First-principles data

HNbO₄V [Cc] by r2SCAN+U => magnetic moment per atom 0.4 μB per atom
F₄LiOTa [C2/c] by hybrid DFT (HSE06) => theoretical E_g 6.1 eV